With HSE06+D3(BJ), we obtain for Pt2S2SnTe4 (space group C2/m, monoclinic) a unit-cell volume of 407.1 Å³ and a number of formula units Z of 2. With HSE06, we obtain for ceria (ceric oxide) (space group Fm-3m, cubic) a unit cell volume (Z = 4) of 157.0 Å³. Calculations on ZrNbSi (zirconium niobium silicide) (space group Pnma, orthorhombic) with r²SCAN yield a conventional cell volume of 216.7 Å³, a number of atoms in the cell of 12 and a volume per atom of 18.06 Å³. Calculations on NdAgCl4 (neodymium silver chloride) (space group C2/c, monoclinic) with r2SCAN+rVV10 yield a cell volume (24 atoms) of 609.1 Å³. Calculations on Mn2Ir3Ge (space group P63/mmc) with HSE06 (remark: not the ground state) yield a volume of the conventional unit cell (12 atoms) of 187.0 Å³. With r²SCAN, we obtain for ordered PbZr0.5Ti0.5O3 (space group P4/mmm, tetragonal) a unit cell volume (10 atoms) of 132.0 Å³. With MS2, we obtain for Al2BiAsTe4 (space group P2/m) a unit-cell volume of 209.7 Å³ and a number of atoms in the cell of 8. With r2SCAN+U, we obtain for CuZnO2 (copper zinc oxide) (space group P4_2/mmc, tetragonal) a unit cell volume of 90.72 Å³ and a number of formula units Z of 2. Calculations on CdI2-type manganese(IV) oxide with r2SCAN+U yield a unit-cell volume (Z = 1) of 33.33 Å³ and a volume per atom of 11.11 Å³. Calculations on Nb2TaVC2 (niobium tantalum vanadium carbide) (space group Cm, monoclinic) with PBEsol yield a unit cell volume (12 atoms) of 156.2 Å³. With r2SCAN+rVV10, we obtain for AsHgSe2 (space group R-3m, rhombohedral) a unit-cell volume (hexagonal axes, 12 atoms) of 274.1 Å³. With PBEsol, we obtain for roterbärite (BiCuPdSe3) a unit-cell volume (24 atoms) of 526.6 Å³. Calculations on Ti3CoPd2Ge3 (space group Amm2) with PET-MAD-S 1.6 (machine-learned potential) yield a unit cell volume (Z = 2) of 267.2 Å³. Calculations on rutile tin(IV) oxide (space group P4_2/mnm, tetragonal) with revTPSS yield a unit cell volume (6 atoms) of 74.90 Å³. Calculations on intermetallic Sc2NbZn (space group P4/mmm, tetragonal) with HSE06 yield a cell volume V of 79.02 Å³ and a number of formula units Z of 1. With r²SCAN, we obtain for In2SbAlP3As (space group Pm) a cell volume V of 203.0 Å³, a number of atoms in the cell of 8 and a volume per atom of 25.37 Å³. With r²SCAN, we obtain for NiAs-type IrSb a conventional cell volume (4 atoms) of 78.27 Å³. With HSE06, we obtain for lead disulfide (space group Pnnm, orthorhombic) a cell volume V (6 atoms) of 170.0 Å³. With r2SCAN+rVV10, we obtain for IrZn2Sb (iridium zinc antimonide) (space group P-3m1, trigonal) a unit cell volume (8 atoms) of 141.0 Å³ and a volume per atom of 17.62 Å³. With r²SCAN, we obtain for Li2CoTiO4 (lithium cobalt titanium oxide) (space group C2, monoclinic) a unit cell volume of 140.5 Å³, a number of atoms in the cell of 16 and a volume per atom of 8.780 Å³. With optB88-vdW, we obtain for Pb7SiC8 (space group P3m1) a volume of the conventional unit cell of 291.2 Å³, a number of formula units Z of 1 and a volume per atom of 18.20 Å³. With r²SCAN, we obtain for intermetallic Na5LiBi3 (space group Ama2, orthorhombic) a unit cell volume of 1005 Å³ and a number of atoms in the cell of 36. Calculations on SrAuZn2Ga (space group Imm2) with OFR2 yield a volume of the unit cell of 202.4 Å³, a number of atoms in the cell of 10 and a volume per atom of 20.24 Å³. With PBEsol, we obtain for Hf2NbSb (hafnium niobium antimonide) (space group Ama2, orthorhombic) a volume of the unit cell (16 atoms) of 316.2 Å³.